Calculated properties

When ZnMn$_{2}$GeO$_{6}$ (space group R3, No. 146) is calculated with r2SCAN+U, the 11 component of the elastic stiffness tensor in Voigt notation is 339 GPa, the 12 component of the elastic stiffness tensor in Voigt notation is 151 GPa, the 13 component of the elastic stiffness tensor in Voigt notation is 104 GPa, the 33 component of the elastic stiffness tensor in Voigt notation is 247 GPa, the 44 component of the elastic stiffness tensor in Voigt notation is 44.8 GPa and the 14 component of the elastic stiffness tensor in Voigt notation is 16.5 GPa.
We ran r²SCAN on Mn$_{6}$CoIr (space group Amm2, No. 38) and found that its total magnetic moment per atom is 1.1 Bohr magnetons per atom.
We ran r2SCAN+rVV10 shifted to the HSE06 gap on C$_{10}$H$_{9}$NO$_{4}$ (space group P$\bar{1}$, No. 2) and found that its calculated optical absorption onset relative to E$_{g}$ is 0.08 eV, its direct absorption edge (α = 10 μm⁻¹) is 3.25 eV, its direct absorption coefficient at 589 nm is 0.00 per μm and its ideal solar cell efficiency for a 0.5 μm thick absorber with direct absorption only is 2.6 %.
When 1L-BiOBr/1L-GeBi$_{2}$Te$_{4}$ is calculated with HSE06 with r2SCAN's spin-orbit shift, the calculated bandgap of BiOBr is 3.08 eV.